First-principles data

crystal	symmetry	method	remark	largest Sb–ligand distance in the first coordination shell [Å]
Sb4Ta2O11	P-1	r2SCAN	doubtful: a label or description may not fit the structure that was computed	2.664